Computed values

Compound & Space group & Functional & Square root of the a-axis mean-square displacement of Ga at 298 K [Å] & Square root of the b-axis mean-square displacement of Ga at 298 K [Å] & rms displacement of Ga along c at 298 K [Å] \\
\hline
FeCo$_6$Ga$_5$ & Cmmm & r2SCAN & 0.067 & 0.067 & 0.064 \\